DFT results

When LiCd2GaSe3S in Cm is calculated with GGA-PBEsol, the unit cell volume (Z = 2) is 396.5 Å³. When La8BiS7 in Fm-3m is calculated with r²SCAN, the volume of the unit cell (64 atoms) is 1726 Å³. We ran r²SCAN on Na2LiAlCl6 in P21/c and found that its unit-cell volume is 411.4 Å³ and its number of formula units Z is 2. When Pt2Bi3Sb in R-3 is calculated with r²SCAN, the volume of the conventional unit cell (hexagonal axes, 36 atoms) is 904.0 Å³ and the volume per atom is 25.11 Å³.